crystal	space group	system	theory	result
lanthanum hafnium arsenide (LaHfAs2)	R-3m, No. 166	-	DFT (r2SCAN)	⟨V_Bader⟩(La) 22.2 Å³; ⟨V_Bader⟩(Hf) 15.0 Å³; ⟨V_Bader⟩(As) 29.3 Å³
SrZnBi2	I4/mmm	(112) surface	r2SCAN+rVV10	workfunction 3.56 eV
Ga2AlNAs2	P3m1	-	DFT-PBEsol	DOS near E_F (about ±0.2 eV) 0.098 states/eV per atom; G_VRH 36.34 GPa; Hill Young's modulus E_H 95.09 GPa; single-crystal elastic constant C11 124.0 GPa; single-crystal elastic constant C12 62.15 GPa; single-crystal elastic constant C13 48.49 GPa
palladium platinum sulfide (Pd3PtS4)	P4_2/m, No. 84	-	r2SCAN shifted to the HSE06 gap	calculated excess of the optical onset over the energy gap 0.41 eV; threshold energy for direct absorption of 10 per micrometer 1.66 eV; direct-transition absorption coefficient α(589 nm) 28 per μm; ideal solar cell efficiency for a 0.5 μm thick absorber with direct absorption only 20.0 %